Q: What does r²SCAN+rVV10 give for monoclinic NiS2Se4V2 in C2/m?
A: The mean Bader basin volume (Ni) is 12.1 Å³, the mean Bader basin volume (V) is 9.0 Å³, the mean Bader basin volume (Se) is 23.8 Å³ and the mean Bader basin volume (S) is 21.7 Å³.

Task: estimate the DFT (r2SCAN) result for cubic GaS8W4 in F-43m.
Answer: mean Bader basin volume (Ga) 12.6 Å³, mean Bader basin volume (W) 13.2 Å³ and mean Bader basin volume (S) 20.9 Å³

Task: estimate the DFT (r2SCAN) result for tetragonal Cr3Pt12V in P4/mmm.
Answer: mean Bader basin volume (V) 9.0 Å³, mean Bader basin volume (Cr) 9.5 Å³ and mean Bader basin volume (Pt) 16.6 Å³

Q: What does DFT (r2SCAN) give for tetragonal B2RhW2 in P4/mbm?
A: The mean Bader basin volume (W) is 12.8 Å³, the mean Bader basin volume (Rh) is 14.1 Å³ and the mean Bader basin volume (B) is 8.0 Å³.